Calculated properties

Ir1 Mn1 Ni2 O8 (space group Cmmm) / r2SCAN+U / absorption cross section per unit volume of a small sphere in water from 400 to 700 nm: 22 μm²/μm³ / absorption cross section per unit volume of a small sphere in water from 700 to 1350 nm: 8.7 μm²/μm³
Ga1 Mg1 Rh1 (space group P-6m2) / DFT (r2SCAN) / absorption cross section per unit volume of a small sphere in water from 400 to 700 nm: 15 μm²/μm³ / absorption cross section per unit volume of a small sphere in water from 700 to 1350 nm: 4.5 μm²/μm³
VNi6Sn (space group P4/mmm) / DFT (r2SCAN) / absorption cross section per unit volume of a small sphere in water from 400 to 700 nm: 12 μm²/μm³ / absorption cross section per unit volume of a small sphere in water from 700 to 1350 nm: 2.5 μm²/μm³
In1 Sn1 (space group P4/mmm) / DFT (r2SCAN) / absorption cross section per unit volume of a small sphere in water from 400 to 700 nm: 4.1 μm²/μm³ / absorption cross section per unit volume of a small sphere in water from 700 to 1350 nm: 1.4 μm²/μm³
Ni1 Sc2 Si3 (space group Fmmm) / DFT (r2SCAN) / absorption cross section per unit volume of a small sphere in water from 400 to 700 nm: 13 μm²/μm³ / absorption cross section per unit volume of a small sphere in water from 700 to 1350 nm: 5.4 μm²/μm³
C3 Ga2 Zr5 (space group R-3m) / DFT (r2SCAN) / absorption cross section per unit volume of a small sphere in water from 400 to 700 nm: 15 μm²/μm³ / absorption cross section per unit volume of a small sphere in water from 700 to 1350 nm: 6.1 μm²/μm³
C1 Ga6 Zr10 (space group P-31m) / DFT (r2SCAN) / absorption cross section per unit volume of a small sphere in water from 400 to 700 nm: 16 μm²/μm³ / absorption cross section per unit volume of a small sphere in water from 700 to 1350 nm: 5.8 μm²/μm³
Sc2AlGe (space group P21/m) / DFT (r2SCAN) / absorption cross section per unit volume of a small sphere in water from 400 to 700 nm: 15 μm²/μm³ / absorption cross section per unit volume of a small sphere in water from 700 to 1350 nm: 8.1 μm²/μm³
As3 Si3 Ti10 (space group P-62m) / DFT (r2SCAN) / absorption cross section per unit volume of a small sphere in water from 400 to 700 nm: 17 μm²/μm³ / absorption cross section per unit volume of a small sphere in water from 700 to 1350 nm: 4.7 μm²/μm³
Ca3AuIn3Si2 (space group P-62m) / DFT (r2SCAN) / absorption cross section per unit volume of a small sphere in water from 400 to 700 nm: 13 μm²/μm³ / absorption cross section per unit volume of a small sphere in water from 700 to 1350 nm: 3.0 μm²/μm³
Ca1 Pd4 Sb2 Zn1 (space group R-3m) / DFT (r2SCAN) / absorption cross section per unit volume of a small sphere in water from 400 to 700 nm: 23 μm²/μm³ / absorption cross section per unit volume of a small sphere in water from 700 to 1350 nm: 6.3 μm²/μm³
Ga1 Ru1 V2 (space group F-43m) / DFT (r2SCAN) / absorption cross section per unit volume of a small sphere in water from 400 to 700 nm: 7.3 μm²/μm³ / absorption cross section per unit volume of a small sphere in water from 700 to 1350 nm: 1.7 μm²/μm³
Ag4 Rh1 Zn5 (space group P4/mmm) / DFT (r2SCAN) / absorption cross section per unit volume of a small sphere in water from 400 to 700 nm: 25 μm²/μm³ / absorption cross section per unit volume of a small sphere in water from 700 to 1350 nm: 2.2 μm²/μm³
Ag3 Au2 Mg2 (space group C2/m) / DFT (r2SCAN) / absorption cross section per unit volume of a small sphere in water from 400 to 700 nm: 22 μm²/μm³ / absorption cross section per unit volume of a small sphere in water from 700 to 1350 nm: 1.7 μm²/μm³
Al2 Ca1 Cu2 (space group I4/mmm) / DFT (r2SCAN) / absorption cross section per unit volume of a small sphere in water from 400 to 700 nm: 32 μm²/μm³ / absorption cross section per unit volume of a small sphere in water from 700 to 1350 nm: 3.5 μm²/μm³
Mg2Rh (space group Pnma) / DFT (r2SCAN) / absorption cross section per unit volume of a small sphere in water from 400 to 700 nm: 22 μm²/μm³ / absorption cross section per unit volume of a small sphere in water from 700 to 1350 nm: 5.0 μm²/μm³